DFT results

HSE run on TlZnScSe3 (R3m) finished: unit cell volume (hexagonal axes) = 457.6 Å³, number of atoms in the cell = 18
SCAN run on HfRh3 (Pm-3m) finished: volume of the conventional unit cell (4 atoms) = 58.96 Å³, volume per atom = 14.74 Å³
GGA-PBEsol run on SiGeCO6 (P2) finished: cell volume V (Z = 1) = 110.2 Å³
BLYP run on K2Mg(CO3)2 (dipotassium magnesium dicarbonate) (R-3m) finished: volume of the conventional unit cell (hexagonal axes, 33 atoms) = 430.7 Å³, volume per atom = 13.05 Å³
LAK run on intermetallic Pt2CuIn (Pmmm) finished: volume of the unit cell = 64.95 Å³, number of formula units Z = 1
r²SCAN+U run on CuScTi11O24 (P-1) finished: cell volume V (74 atoms) = 849.5 Å³
r²SCAN run on intermetallic La2AgIn (P4/mmm) finished: unit cell volume (4 atoms) = 117.4 Å³
GGA-PBEsol run on MgHg3RhNi (C2/m) finished: volume of the conventional unit cell (Z = 2) = 234.9 Å³
r²SCAN run on Si2N2O (disilicon dinitride oxide) (Cmc2_1) finished: cell volume = 237.5 Å³, number of atoms in the cell = 20
GGA-PBE run on intermetallic Dy2V10Fe3 (P4/mbm) finished: unit cell volume (30 atoms) = 473.4 Å³
r²SCAN run on CdS (P42/mnm) finished: volume of the conventional unit cell (8 atoms) = 213.9 Å³
GGA-PBEsol run on intermetallic YCuIn (P6_3/mmc) finished: unit cell volume (6 atoms) = 124.8 Å³